Compound, Symmetry, Functional, Remark, Result
tetragonal In7IrAs8S32, #82, r2SCAN+rVV10, the magnetic order is undecided, magnetic moment 2.00 μB/formula unit
tetragonal V6MnGe, #123, r2SCAN, -, total magnetic moment 0.71 μB per formula unit
trigonal Sr3Fe2PbO9, #164, HSE06, another spin order may be lower, net moment per formula unit 8.00 μB
MnFeGe, Pmmn, r2SCAN, other calculations of this phase find no net moment, total magnetic moment 5.48 μB/formula unit
Ti2Au3, I4/mmm, N12, -, total magnetic moment 0.00 μB per formula unit
orthorhombic Ir3Zn, #44, r2SCAN, -, total spin moment 0.00 μB per formula unit
trigonal Hf2BCl2, #164, r2SCAN+rVV10, -, magnetic moment 0.00 μB/formula unit
MnNiF6, R-3, PBEsol, -, total magnetic moment 5.00 μB per formula unit
tetragonal Ag3SbTe4, #121, r2SCAN, -, magnetic moment per formula unit 0.00 μB
triclinic bismuth niobate, -, r2SCAN, -, magnetic moment 0.00 μB/formula unit
hexagonal La2NiOsI, #187, r2SCAN, -, total magnetic moment 0.41 μB per formula unit
Cu12As4S13, I-43m, r2SCAN, -, total spin moment per formula unit 1.76 μB
monoclinic CoRhO4, #10, HSE06+D3(BJ), -, total spin moment 2.00 μB/formula unit
monoclinic Tl3YS3, #11, HSE06, -, magnetic moment 0.00 μB/formula unit
Ga3N2O2F11, C2/m, r2SCAN+rVV10, -, total spin moment 0.00 μB per formula unit
MgPd5Au6, P-3m1, r2SCAN, -, magnetic moment 0.00 μB per formula unit
AgCdAlTe3, Cc, r2SCANh, -, magnetic moment 0.00 μB per formula unit
CuPdAsSe2, P21/c, r2SCAN, -, magnetic moment 0.00 μB/formula unit
tetragonal LaIr2P2, #139, PBE, -, total magnetic moment per formula unit 0.00 μB
monoclinic Mn2TiO6, #7, r2SCAN, -, total magnetic moment 0.00 μB/formula unit
trigonal Fe2Pd3CuAl6, #164, r2SCAN, -, net moment per formula unit 0.00 μB
tetragonal CaMnSe2, #141, PBEsol, -, magnetic moment per formula unit 0.00 μB
rhombohedral lanthanum oxide (La2O3), #166, r2SCAN, -, magnetic moment 0.00 μB per formula unit
orthorhombic BaB5O4, #31, r2SCAN, -, net moment 0.00 μB/formula unit